First-principles data

Compound  Symmetry  Theory  Remark  Result
RuFe2Pd  P4/mmm  DFT (PBEsol)  not the ground state  cell volume V (Z = 1) 52.15 Å³
tetragonal Ba2PbTi3O9  P4/mmm, No. 123  DFT (PBEsol)  -  cell volume V (15 atoms) 185.3 Å³